Computed values

r2SCAN+U run on Cr2O3 (space group Pbcn) finished: antiferromagnetic transition temperature = 105 K, TMF = 183 K, Curie–Weiss θ = 0.62 K, spin wave (SW) bandwidth WSW = 45 meV, maximum spin-wave velocity = 6.0 km/s, magnon velocity (minimum) = 3.5 km/s [experimental value: Cr2O3 (Al2O3 type, R-3c): Curie-Weiss temperature -485 K; Cr2O3 (corundum, R-3c): Néel temperature 310 K]
r2SCAN+U run on BaMn(PO4)2 (space group C2/m) finished: antiferromagnetic transition temperature = 2.8 K, TMF = 19 K, Curie–Weiss θ = -22 K
r2SCAN+U run on La2AlVO6 (space group P2_1/c, No. 14) finished: antiferromagnetic transition temperature = 17 K, TMF = 21 K, Curie–Weiss θ = -17 K, spin wave (SW) bandwidth WSW = 6.1 meV, maximum spin-wave velocity = 3.0 km/s, magnon velocity (minimum) = 2.1 km/s
r2SCAN+U+rVV10 run on Cs2WOCl5 (space group I4mm, No. 107) finished: antiferromagnetic transition temperature = 4.5 K, TMF = 11 K, Curie–Weiss θ = -11 K, spin wave (SW) bandwidth WSW = 5.5 meV, maximum spin-wave velocity = 4.2 km/s
DFT (r2SCAN) run on AgNb2O6 (space group P2_1/c, No. 14) finished: antiferromagnetic transition temperature = 79 K, TMF = 126 K, Curie–Weiss θ = -108 K, spin wave (SW) bandwidth WSW = 86 meV, maximum spin-wave velocity = 54 km/s, magnon velocity (minimum) = 28 km/s